Computed values

[r²SCAN] Gd₃KNa₂S₆ (C2/m): lowest optical phonon at the zone centre (negative if imaginary) = 77.06 cm⁻¹
[r²SCAN] Hf₂CSb (R3̄m): density of states within about 0.2 eV of the Fermi level = 0.463 states/eV per atom, mean Fermi velocity = 5.591 10⁵ m/s, Drude plasma energy (mean over directions) = 5.060 eV, Drude plasma energy (in the basal plane) = 5.843 eV, Drude plasma energy (along c) = 2.923 eV, resistivity times mean free path, ρλ (mean over directions) = 12.32 10⁻¹⁶ Ω m²
[r²SCAN+U] CaNi(CO3)2 (R-3): hole mass (in the ab plane) = 1.9 m_e, hole mass (along c) = 5.9 m_e
[GGA-PBEsol] lead metatantalate (C2/m): hole mass (harmonic mean over directions) = 0.718 m_e, shear modulus (Hill average) = 47.49 GPa, Young's modulus (Hill average) = 122.9 GPa, Poisson's ratio (Hill average) = 0.294, longitudinal speed of sound in a polycrystal = 4.422 km/s
[r²SCAN+D3(BJ)-ATM] TiNb₃S₄Se₄ (P3m1), at 1.5 GPa: volume = 20.5 Å³ per atom
[r²SCAN+rVV10] CoS₂ (100) grown on Na₃AgO₂ (001): shortest distance across = 2.73 Å, interface dipole = 2.29 eV
[GGA-PBEsol] ZnAlPS(112̄0) surface (R3m), 9.6 Å film: surface electron affinity = 4.18 eV
[r²SCAN+rVV10] Ge2IBr3 (C2/m): electrons per atom (filled shells, Ge 4s) = 2.0, band centre from the valence band top (filled shells, Ge 4s) = -6.29 eV, electrons per atom (filled shells, Ge 4p) = 1.7, electrons per atom (filled shells, I 5p) = 5.1, band centre from the valence band top (filled shells, I 5p) = -1.98 eV, electrons per atom (filled shells, Br 4p) = 5.3